First-principles data

| compound | space group | method | directional harmonic mean hole mass ⟨1/m_h*⟩⁻¹ [m₀] |
|---|---|---|---|
| LuAlTa2O8 | Cmmm | WC | 2.585 |
| Mg4RbSb3 | P4/mmm, No. 123 | optB86b-vdW | 0.533 |